First-principles data

Formula  Method  Heat capacity at constant pressure at 300 K by r2SCAN [J/(mol K)]
A15 Nb3Rh  r2SCAN, quasi-harmonic to first order, at constant pressure, with the electrons' part, if any  97.2